Calculated properties

[r2SCAN meta-GGA] Bi₂BrISr₂ [P4/nmm]: spectral width of the transparent region above the lowest plasmon frequency = 0.00 eV, width of the photon-energy interval showing hyperbolic behaviour = 2.18 eV, chroma C* = 51, CIE 1976 lightness (L*) = 82, redness (a*) = -5, yellowness (b*) = 51